Lu3Y5O12 (P1)
functional: DFT (r2SCAN)
remark: without LO-TO splitting
highest phonon wavenumber at q = 0 (without LO–TO splitting): 601 1/cm

IrNiCu3Al5 (P4mm)
functional: MACE-MPA-0 (machine-learned potential)
remark: without LO-TO splitting
highest phonon wavenumber at q = 0 (without LO–TO splitting): 353 1/cm